Calculated properties

BaPdZnSn₂ (P4/nmm); r2SCAN; unscreened Drude plasma energy: 4.73 eV; minimum unscreened plasma energy over polarizations: 3.26 eV; lowest plasmon excitation energy: 11.30 eV; plasmonic quality factor −ε1/ε2 at 633 nm: 0.43; percentage of solar radiation absorbed by an opaque slab: 41 %; luminous transmittance of a 10 nm thick film: 39 %
LaNiRu₂Ga₄ (R-3m); r2SCAN; unscreened Drude plasma energy: 4.15 eV; minimum unscreened plasma energy over polarizations: 2.37 eV; lowest plasmon excitation energy: 14.55 eV; plasmonic quality factor −ε1/ε2 at 633 nm: 0.02; percentage of solar radiation absorbed by an opaque slab: 42 %; luminous transmittance of a 10 nm thick film: 27 %
Y₂ScCSb (P4/mmm); r2SCAN; unscreened Drude plasma energy: 4.27 eV; lowest plasmon excitation energy: 15.26 eV; plasmonic quality factor −ε1/ε2 at 633 nm: 0.03; percentage of solar radiation absorbed by an opaque slab: 53 %; luminous transmittance of a 10 nm thick film: 49 %; width of the hyperbolic region: 0.00 eV
BaCa₄Pd₅ (P4/mmm); r2SCAN; unscreened Drude plasma energy: 3.28 eV; lowest plasmon excitation energy: 9.36 eV; plasmonic quality factor −ε1/ε2 at 633 nm: 0.98; percentage of solar radiation absorbed by an opaque slab: 36 %; luminous transmittance of a 10 nm thick film: 42 %; width of the hyperbolic region: 0.00 eV